With r2SCAN meta-GGA, we obtain for WNi$_{2}$Pt (I$\bar{4}$m2) a unit cell volume of 102.8 Å³ and a number of atoms in the cell of 8. Calculations on FeAlN$_{2}$ (P3m1) with r2SCAN meta-GGA yield a unit cell volume of 43.44 Å³ and a number of formula units Z of 1. Calculations on La$_{5}$GaTe$_{4}$ (I4/m) with r2SCAN+rVV10 yield a unit cell volume (Z = 2) of 668.4 Å³ and a volume per atom of 33.42 Å³. Calculations on Nb$_{2}$Si (I4/mcm) with DFT-LDA yield a unit cell volume of 187.8 Å³ and a number of atoms in the cell of 12. Calculations on Mg$_{2}$PdHg (Fm$\bar{3}$m) with r2SCAN meta-GGA yield a unit cell volume of 283.8 Å³ and a number of formula units Z of 4. Calculations on ScIn2Al2N5 (R3m) with PET-OMat-S (machine-learned potential) yield a unit cell volume (hexagonal axes) of 407.3 Å³ and a number of formula units Z of 3. Calculations on ordered Sn$_{0.25}$Si$_{0.25}$Ge$_{0.5}$ (R3m) with PET-OMAD-S (machine-learned potential) yield a unit cell volume (hexagonal axes, 24 atoms) of 593.3 Å³ and a volume per atom of 24.72 Å³. With DFT (PBE), we obtain for Ca$_{3}$SiGe$_{5}$ (R3) a unit cell volume (hexagonal axes, 27 atoms) of 632.1 Å³. With r2SCAN+rVV10, we obtain for Ta$_{6}$RuCo (Pm$\bar{3}$) a unit cell volume (8 atoms) of 131.2 Å³. Calculations on InAl$_{2}$N$_{3}$ (Cmc2$_{1}$) with HSE06+D3 yield a unit cell volume of 276.7 Å³ and a number of atoms in the cell of 24. Calculations on 4H-SnS$_{2}$ (P6$_{3}$mc) with rev-vdW-DF2 yield a unit cell volume (6 atoms) of 138.4 Å³. With r2SCAN meta-GGA, we obtain for KAcCuO$_{3}$ (C2/m) a unit cell volume of 391.2 Å³ and a number of atoms in the cell of 24. With r2SCAN meta-GGA, we obtain for UTa$_{2}$C$_{3}$ (P$\bar{3}$m1) a unit cell volume of 73.32 Å³ and a number of atoms in the cell of 6. With r2SCAN meta-GGA, we obtain for LaNiRhSnP (P4/nmm) a unit cell volume (10 atoms) of 180.4 Å³. With SevenNet-0 (machine-learned potential), we obtain for Cs$_{2}$BaCl$_{2}$Br$_{2}$ (I4/mmm) a unit cell volume (Z = 2) of 666.1 Å³. Calculations on Al$_{2}$SeS (P3m1) with PET-OMat-S+D3(BJ) (machine-learned potential) yield a unit cell volume of 182.9 Å³, a number of formula units Z of 2 and a volume per atom of 22.86 Å³. With BLYP, we obtain for HfV$_{2}$N (Cmmm) a unit cell volume of 110.1 Å³, a number of formula units Z of 2 and a volume per atom of 13.77 Å³. Calculations on NaFeCrO$_{4}$ (P4$_{3}$22) with PBE+U yield a unit cell volume (28 atoms) of 313.6 Å³. Calculations on Rb2GeF6 (P63mc) with r2SCAN meta-GGA yield a unit cell volume (18 atoms) of 292.7 Å³. Calculations on GaAlAsBi (Pmn21) with r2SCAN+rVV10 yield a unit cell volume of 214.9 Å³ and a number of formula units Z of 2. Calculations on TiNbSn$_{2}$ (Pmm2) with r2SCAN meta-GGA yield a unit cell volume of 892.3 Å³, a number of atoms in the cell of 44 and a volume per atom of 20.28 Å³. Calculations on HfTa$_{5}$C$_{6}$ (P$\bar{3}$m1) with revTPSS yield a unit cell volume of 134.7 Å³ and a number of formula units Z of 1. With MS-B86bl, we obtain for VMn$_{2}$ (I4/mmm) a unit cell volume of 67.72 Å³ and a number of atoms in the cell of 6. With optB88-vdW, we obtain for Al3PAsSb (C2221) a unit cell volume of 590.0 Å³ and a number of formula units Z of 4.